[r²SCAN+rVV10 and r²SCAN] SnAg2BaSe4 (I222) (remark: signs depend on the cell's orientation): piezo coefficient d14 = -3.3 pC/N, piezo coefficient d25 = -8.4 pC/N, piezo coefficient d36 = -6.8 pC/N
[r²SCAN+rVV10 and r²SCAN] Sn3SrCs4Se9 (R3) (remark: signs depend on the cell's orientation): piezo coefficient d11 = -2.6 pC/N, piezo coefficient d14 = -2.9 pC/N, piezo coefficient d15 = 0.8 pC/N, piezo coefficient d22 = 2.2 pC/N, piezo coefficient d31 = 1.2 pC/N, piezo coefficient d33 = 1.5 pC/N
[r²SCAN] Ga2ZnSeS3 (P1) (remark: signs depend on the cell's orientation): piezo coefficient d31 = 0.1 pC/N, piezo coefficient d32 = -0.1 pC/N, piezo coefficient d33 = -0.1 pC/N, piezo coefficient d34 = 0.3 pC/N, piezo coefficient d35 = 0.7 pC/N, piezo coefficient d36 = -3.0 pC/N
[r²SCAN+U and HSE06] TaRhNiO6 (P4_2nm) (remark: signs depend on the cell's orientation): piezo coefficient d15 = 0.7 pC/N, piezo coefficient d31 = 5.0 pC/N, piezo coefficient d33 = -5.7 pC/N
[r²SCAN+rVV10 and r²SCAN] Bi2MgSr2 (Cmc2_1) (remark: signs depend on the cell's orientation): piezo coefficient d15 = -1.0 pC/N, piezo coefficient d24 = -12.1 pC/N, piezo coefficient d31 = -4.0 pC/N, piezo coefficient d32 = -20.1 pC/N, piezo coefficient d33 = 36.3 pC/N
[r²SCAN] GeSi (P-6m2) (remark: signs depend on the cell's orientation): piezo coefficient d22 = 0.5 pC/N
[r²SCAN] ZnCa2O3 (Cmc2_1) (remark: signs depend on the cell's orientation): piezo coefficient d15 = 1.5 pC/N, piezo coefficient d24 = 2.0 pC/N, piezo coefficient d31 = 2.0 pC/N, piezo coefficient d32 = 9.0 pC/N, piezo coefficient d33 = -17.9 pC/N
[r²SCAN+U and HSE06] TaCrLaCaO6 (Pc) (remark: signs depend on the cell's orientation): piezo coefficient d31 = 0.4 pC/N, piezo coefficient d32 = 1.0 pC/N, piezo coefficient d33 = -3.1 pC/N, piezo coefficient d35 = -0.4 pC/N
[r²SCAN] CuBSe2 (Pna2_1) (remark: signs depend on the cell's orientation): piezo coefficient d15 = -0.9 pC/N, piezo coefficient d24 = -1.6 pC/N, piezo coefficient d31 = -0.2 pC/N, piezo coefficient d32 = -0.5 pC/N, piezo coefficient d33 = 1.1 pC/N
[r²SCAN+rVV10 and r²SCAN] InGeAsS (P3m1) (remark: signs depend on the cell's orientation): piezo coefficient d15 = -2.6 pC/N, piezo coefficient d22 = 0.1 pC/N, piezo coefficient d31 = 1.0 pC/N, piezo coefficient d33 = -8.3 pC/N
[r²SCAN] Sn2In2CuAgS8 (Imm2) (remark: signs depend on the cell's orientation): piezo coefficient d15 = 2.3 pC/N, piezo coefficient d24 = -4.5 pC/N, piezo coefficient d31 = 1.4 pC/N, piezo coefficient d32 = -1.4 pC/N, piezo coefficient d33 = -0.2 pC/N
[r²SCAN+U and HSE06] VZr9O20 (P1) (remark: signs depend on the cell's orientation): piezo coefficient d31 = 3.7 pC/N, piezo coefficient d32 = -5.8 pC/N, piezo coefficient d33 = 6.1 pC/N, piezo coefficient d34 = -0.7 pC/N, piezo coefficient d35 = -15.9 pC/N, piezo coefficient d36 = -5.0 pC/N
[r²SCAN] Zr3Lu4O12 (P1) (remark: signs depend on the cell's orientation): piezo coefficient d11 = -0.1 pC/N, piezo coefficient d12 = 0.4 pC/N, piezo coefficient d13 = -0.5 pC/N, piezo coefficient d14 = 0.2 pC/N, piezo coefficient d15 = 1.1 pC/N, piezo coefficient d16 = 0.0 pC/N
[r²SCAN+rVV10 and r²SCAN] plumboselite (Pb3O5Se) (remark: signs depend on the cell's orientation): piezo coefficient d15 = -23.6 pC/N, piezo coefficient d24 = -7.3 pC/N, piezo coefficient d31 = 6.0 pC/N, piezo coefficient d32 = -3.7 pC/N, piezo coefficient d33 = 3.1 pC/N
[r²SCAN] BeP2 (P4_12_12) (remark: signs depend on the cell's orientation): piezo coefficient d14 = 0.0 pC/N
[r²SCAN] PbGa2O4 (Ama2) (remark: signs depend on the cell's orientation): piezo coefficient d15 = -9.3 pC/N, piezo coefficient d24 = -16.0 pC/N, piezo coefficient d31 = -4.1 pC/N, piezo coefficient d32 = -2.1 pC/N, piezo coefficient d33 = 2.9 pC/N
[r²SCAN+rVV10 and r²SCAN] CdHg2MgS4 (I-42m) (remark: signs depend on the cell's orientation): piezo coefficient d14 = 26.5 pC/N, piezo coefficient d36 = 19.0 pC/N
[r²SCAN+rVV10 and r²SCAN] CrCu2Se4 (P-42m) (remark: signs depend on the cell's orientation): piezo coefficient d14 = 11.3 pC/N, piezo coefficient d36 = 13.1 pC/N
[r²SCAN] Bi6ZnO16S2 (C2) (remark: signs depend on the cell's orientation): piezo coefficient d14 = 4.3 pC/N, piezo coefficient d16 = 6.8 pC/N, piezo coefficient d21 = -0.1 pC/N, piezo coefficient d22 = 12.5 pC/N, piezo coefficient d23 = 3.5 pC/N, piezo coefficient d25 = 1.7 pC/N
[r²SCAN+rVV10 and r²SCAN] WMo3Se2S6 (P3m1) (remark: signs depend on the cell's orientation): piezo coefficient d15 = -0.1 pC/N, piezo coefficient d22 = 0.3 pC/N, piezo coefficient d31 = 0.0 pC/N, piezo coefficient d33 = -0.1 pC/N
[r²SCAN+rVV10 and r²SCAN] TeSe (P1) (remark: signs depend on the cell's orientation): piezo coefficient d11 = -90.2 pC/N, piezo coefficient d12 = 64.3 pC/N, piezo coefficient d13 = 2.4 pC/N, piezo coefficient d14 = 38.6 pC/N, piezo coefficient d15 = -3.8 pC/N, piezo coefficient d16 = 20.0 pC/N
[r²SCAN+rVV10 and r²SCAN] CdSbP (C2) (remark: signs depend on the cell's orientation): piezo coefficient d16 = -1.4 pC/N, piezo coefficient d21 = -2.7 pC/N, piezo coefficient d22 = 2.1 pC/N, piezo coefficient d23 = -4.7 pC/N, piezo coefficient d25 = 6.1 pC/N
[r²SCAN+rVV10 and r²SCAN] SnGe3Se4 (Pm) (remark: signs depend on the cell's orientation): piezo coefficient d11 = 13.3 pC/N, piezo coefficient d12 = -3.4 pC/N, piezo coefficient d13 = -2.4 pC/N, piezo coefficient d15 = 3.9 pC/N, piezo coefficient d24 = 1.3 pC/N, piezo coefficient d26 = 6.6 pC/N